Computed values

crystal & symmetry & case & functional & ΔEf(q = +2) with the Fermi energy at the VBM [eV] & ΔEf(q = +1) with the Fermi energy at the VBM [eV] & ΔEf(q = 0) with the Fermi energy at the VBM [eV] & ΔEf(q = -1) with the Fermi energy at the VBM [eV] \\
\hline
CsNaTe & P4/nmm & Sb_Te, Δμ at the growth limit of lowest defect ΔHf & r2SCAN+rVV10 with HSE06 band edges & 0.36 & 0.19 & 0.66 & 2.12 \\